{"formula": "Ge5Te4Se", "sg": "I4/mmm, no. 139", "xc": "r2SCAN + spin-orbit coupling", "remark": "The undoped crystal's own electrons and holes change the coefficient by 10 μV/K or more up to 10¹⁸ per cm³ at 300 K, up to 10¹⁹ at 600 K and up to 10²⁰ at 900 K, and the second set's often at heavier doping and lower temperature too. Those values hang on the gap, and on giving electrons and holes the same relaxation time. r2SCAN usually makes a gap too narrow. HSE06 gives these bands a gap of 0.25 eV", "undoped conductivity over relaxation time (a, 600 K) [×10¹⁸ per Ω m s]": 8.9, "undoped conductivity over relaxation time (a, 900 K) [×10¹⁸ per Ω m s]": 21, "undoped conductivity over relaxation time (c, 600 K) [×10¹⁸ per Ω m s]": 5.9, "undoped conductivity over relaxation time (c, 900 K) [×10¹⁸ per Ω m s]": 15}
{"formula": "Rb2UO2Se2", "sg": "C2/m, no. 12", "xc": "r2SCAN + spin-orbit coupling", "valence spin splitting [meV]": 0.00, "valence spin splitting coefficient α [eV Å]": 0.00, "conduction spin splitting [meV]": 0.00, "conduction spin splitting coefficient α [eV Å]": 0.00}
{"formula": "K2PuOs3O12", "sg": "C2, no. 5", "xc": "hybrid DFT (HSE06)", "theoretical band gap [eV]": 0.5}
{"formula": "Pt2SbTe3", "sg": "P-3m1", "xc": "r2SCAN+rVV10", "energy of formation [eV/atom]": -0.4}
{"formula": "PdSnF6", "sg": "P-31c, no. 163", "xc": "DFT (r2SCAN)", "electrons per atom (filled shells, Pd 4d)": 8.2, "band centre from the valence band top (filled shells, Pd 4d) [eV]": -1.20, "electrons per atom (filled shells, Sn 5s)": 0.5, "band centre from the valence band top (filled shells, Sn 5s) [eV]": -7.32, "electrons per atom (filled shells, Sn 5p)": 0.6, "band centre from the valence band top (filled shells, Sn 5p) [eV]": -4.89}
{"formula": "HfTi2C2", "sg": "P63/mmc", "xc": "MACE-MPA-0 (machine-learned potential)", "elastic constant C11 [GPa]": 377.3, "elastic constant C12 [GPa]": 97.41, "elastic constant C13 [GPa]": 64.62, "elastic constant C33 [GPa]": 246.4, "elastic constant C44 [GPa]": -84.73}
{"formula": "CaMgAsCl", "sg": "R-3m", "xc": "r2SCAN+rVV10", "volume [Å³/atom]": 24}
{"formula": "GaNb3O9", "sg": "Pmc2_1, no. 26", "xc": "DFT (r2SCAN)", "density [g/cm³]": 5.21, "energy above competing phases [meV/atom]": 90, "cohesive energy [eV/atom]": 6.32}
{"formula": "Be2SnGeP4", "sg": "I-4, no. 82", "xc": "DFT (r2SCAN)", "mean Bader charge (Be) [e]": 1.60, "mean Bader charge (Sn) [e]": 1.02, "mean Bader charge (Ge) [e]": 0.75, "mean Bader charge (P) [e]": -1.24}
{"formula": "Mg6SeS5", "sg": "C2/m, no. 12", "xc": "DFT (r2SCAN)", "mean phonon frequency (Mg) [cm-1]": 219, "mean phonon frequency (Se) [cm-1]": 147, "mean phonon frequency (S) [cm-1]": 227}
{"formula": "Au2GaSn2", "sg": "Cmc2_1, no. 36", "xc": "DFT (PBEsol)", "elastic Debye temperature [K]": 163.0}
{"formula": "Ba2YZrO6", "sg": "C2/m, no. 12", "xc": "hybrid DFT (HSE06)", "lowest optical phonon at the zone centre (negative if imaginary) [cm⁻¹]": 30.68}
{"formula": "C20H18", "sg": "C2, no. 5", "xc": "hybrid DFT (HSE06)", "theoretical least direct gap [eV]": 4.06, "theoretical band gap with spin-orbit coupling [eV]": 3.80}
{"formula": "tetragonal rutile SnO2", "case": "Zn substituting for Sn next to Al substituting for Sn", "xc": "hybrid DFT (HSE06)", "remark": "the host may rearrange around Al_Sn–Zn_Sn(0)", "binding energy (positive if they attract) (Al_Sn(0) + Zn_Sn(0) → Al_Sn–Zn_Sn(0)) [eV]": 1.25}
{"formula": "β-PbF2(110)/monoclinic SrBi2O4(100)", "xc": "r2SCAN+rVV10 with HSE06 band edges", "valence offset (film less substrate) [eV]": -1.25, "conduction offset (film less substrate) [eV]": 0.649}
{"formula": "LaIn(AsO4)2", "sg": "I-4, no. 82", "case": "at 300 K", "xc": "DFT (r2SCAN)", "cubic forces at classical thermal displacements percent of harmonic": 14, "four phonon percent of heat carrying phonons scattering": 11, "tunnelling percent of conductivity": 18}
{"formula": "anti-CdCl2-type Y2C", "case": "+1.8% shear strain between [0001] and [11-20]", "xc": "BEEF-vdW", "density of states within about 0.2 eV of the Fermi level [states/eV per atom]": 0.899, "mean Fermi velocity [10⁵ m/s]": 2.110, "energy relative to the unstrained cell [meV/atom]": 0.330, "shear stress [GPa]": 0.260}
{"formula": "orthorhombic BaF2", "sg": "Pnma", "case": "F vacancy, site 4c at 0.47 0.25 0.83", "xc": "r2SCAN with HSE06 band edges", "zero phonon line (hole capture at charge 0) [eV]": 6.75, "relaxation energy (hole capture at charge 0) [eV]": 1.17, "mean phonon energy (hole capture at charge 0) [meV]": 28, "lower bound on the Huang Rhys factor (hole capture at charge 0)": 41.2, "classical barrier to nonradiative capture (hole capture at charge 0) [eV]": 6.64, "emission peak if radiative (hole capture at charge 0) [eV]": 5.58}
{"formula": "SrAl2O4", "sg": "P6_122, no. 178", "xc": "DFT (r2SCAN)", "mean Bader charge (Sr) [e]": 1.67, "mean Bader charge (Al) [e]": 2.56, "mean Bader charge (O) [e]": -1.70}
{"formula": "CuAlGeS4", "sg": "I-4, no. 82", "xc": "DFT (r2SCAN)", "field gradient Vzz (S) [×10²¹ V/m²]": 13.3, "field gradient's asymmetry (S)": 0.70, "quadrupole coupling size (S) [MHz]": 22.4, "highest NQR line (S) [MHz]": 12.1}
{"formula": "Bi25VO40", "sg": "C2, no. 5", "xc": "DFT (r2SCAN)", "volume [Å³/atom]": 17}
{"formula": "In2TeMoO8", "sg": "Cmmm, no. 65", "xc": "DFT (PBEsol)", "remark": "doubtful", "lowest optical phonon at the zone centre (negative if imaginary) [cm⁻¹]": -370.1}
{"formula": "Bi2MnSbO8", "sg": "Cmmm, no. 65", "xc": "r2SCAN+U", "states at the Fermi level [per eV per atom]": 0.19}
{"formula": "Sr2AlIrS5", "sg": "Pca2_1, no. 29", "xc": "DFT (r2SCAN)", "net moment [μB/atom]": 0.0}